* MgGeN₂ (R3m): LAK unit-cell volume (hexagonal axes) 145.3 Å³, number of atoms in the cell 12, volume per atom 12.11 Å³
* GeS₂ (P2₁/c): r2SCAN+rVV10 cell volume V 290.3 Å³, number of atoms in the cell 12
* Ruddlesden-Popper Ba₃Zr₂S₇ (P4₂/mnm): PBE+D3 volume of the conventional unit cell 1259 Å³, number of formula units Z 4
* GeSi₁₁ (C2): GFN1-xTB (tight binding) unit-cell volume (Z = 2) 532.4 Å³
* WMoGe₂Si₂ (Amm2): DFT (PBEsol) conventional cell volume (12 atoms) 169.0 Å³
* Cd₃Se₂Te (Imm2): PET-MAD-S 1.6 (machine-learned potential) unit cell volume (12 atoms) 370.9 Å³
* V2AlC (R3m): DFT (PBEsol) unit cell volume (hexagonal axes, 12 atoms) 140.3 Å³, volume per atom 11.69 Å³
* In₃AlS₆ (Cm): r2SCAN+D3(BJ) cell volume 448.4 Å³, number of formula units Z 2, volume per atom 22.42 Å³